DFT results

Within the Boltzmann equation for a metal (on r²SCAN's electron-phonon coupling, with PBEsol's spin-orbit correction), trigonal YHf₂N₃ (P-3m1) is found to have a r2SCAN electron mean free path at room temperature, including any spin-orbit correction of 6.9 nm, a r2SCAN electron-phonon resistivity at room temperature, SOC-corrected where applicable of 15.62 μΩ·cm, a ρ(300 K) for 8 nm × 8 nm wire (r2SCAN, SOC-corrected where applicable) of 28.5 μΩ·cm, a Drude relaxation time at room temperature (r2SCAN, with any spin-orbit correction) of 6.8 fs, a resistivity anisotropy ρ_max/ρ_min of 1.05 and an e-ph-limited resistivity at room temperature, minimised over current direction of 15.11 μΩ·cm.